Calculations on monoclinic C4H14Br2N2O [C2/c, monoclinic] with r2SCAN+rVV10 yield an energy above the ground-state hull of 101 meV per atom, an atomisation energy per atom of 3.84 eV atom⁻¹ and a density of 2.07 g/cm3.
Calculations on tetragonal InTiHf2 [P4/mmm, tetragonal] with r2SCAN yield a partial DOS of Hf 5d states at E_F per eV and Hf atom of 0.79, a partial DOS of Ti 3d states at E_F per eV and Ti atom of 0.82, a partial DOS of In 5s states at E_F per eV and In atom of 0.008 and a partial DOS of In 5p states at E_F per eV and In atom of 0.16.
With r2SCAN + spin-orbit coupling, we obtain for β-HgO2 a SOC-corrected r2SCAN band gap of 0.56 eV.
Calculations on a (110) slab of orthorhombic MnFeO4B [Pnma, orthorhombic] (terminated by half a layer of O, with B beneath, from the bulk band edges) with r2SCAN+U yield a conduction band minimum below the vacuum level of 3.97 eV.
With HSE06 + spin-orbit coupling, we obtain for the Si1−xGex (x = 0.0625)/Si1−xGex (x = 0.28125) heterojunction on Si0.75Ge0.25(001) a conduction band lineup (second layer measured from the first layer) of 0.183 eV, a valence band lineup (first layer measured from the second layer) of -0.145 eV, a calculated energy gap of the first layer of 0.978 eV and a calculated energy gap of the second layer of 1.016 eV.
With r2SCAN, we obtain for hexagonal Pt6Ca2Si3 [P-62m, hexagonal] an average Bader charge of Ca of 1.44 e, an average Bader charge of Pt of -1.12 e and an average Bader charge of Si of 1.28 e.
Calculations on ReRuOs [Ama2] with r2SCAN yield a bulk modulus K of 390 GPa.
With HSE06, we obtain for Sr2Sc2(B2O5)(BO3)2 [P-1] a calculated smallest valence-to-conduction band separation at the same k-point of 6.50 eV.
Calculations on trigonal Hf3S2Se2Te2 [P3m1, trigonal] with r2SCAN+rVV10+SOC yield a mean atomic volume of 26.0 Å³ per atom.
With r2SCAN, we obtain for orthorhombic Bi2BaO5 [Cmcm, orthorhombic] a G-modulus of 26 GPa and a Young's modulus E of 73 GPa.
With r2SCAN, we obtain for amorphous Zr50Mo38N12 (remark: a learned potential made the glass; some cells are partly ordered; this method failed its lab check) a thermal conductivity at 100 K of 2.03 W/m-K, a thermal conductivity at 150 K of 2.89 W/m-K, a thermal conductivity at 200 K of 3.70 W/m-K, a thermal conductivity at 250 K of 4.50 W/m-K, a thermal conductivity at 400 K of 6.89 W/m-K and a thermal conductivity at 500 K of 8.51 W/m-K.
Calculations on monoclinic HfCdGeO5 [C2/c, monoclinic] with r2SCAN yield an avg. Bader vol. (Cd) of 15.7 Å^3, an avg. Bader vol. (Hf) of 9.8 Å^3, an avg. Bader vol. (Ge) of 7.8 Å^3 and an avg. Bader vol. (O) of 14.4 Å^3.
With r2SCAN+rVV10, we obtain for orthorhombic InY3P [Pnma, orthorhombic] a magnetic polarization J of 0.074 T and a degree of spin polarisation at the Fermi energy of 7 %.
With r2SCAN, we obtain for trigonal IrScYO6 [P-31c, trigonal] an avg. Bader vol. (Y) of 12.8 Å^3, an avg. Bader vol. (Sc) of 8.3 Å^3, an avg. Bader vol. (Ir) of 10.5 Å^3 and an avg. Bader vol. (O) of 13.8 Å^3.
With r2SCAN, we obtain for the (11-20) surface of TiGe2 [P6222] (10.6 Å film) a DOS within ~0.2 eV of E_F of 0.567 states/eV per atom.
With r2SCAN shifted to the HSE06 gap, we obtain for orthorhombic FeSeS [Pmn21, orthorhombic] a static refractive index n(0) of 3.61, an optical dielectric constant of 13.0, a refractive index at 589 nm of 4.16, a birefringence in the long-wavelength limit of 0.376, a double refraction for 589 nm light of 0.542 and a direct absorption edge (α = 1 μm⁻¹) of 2.57 eV.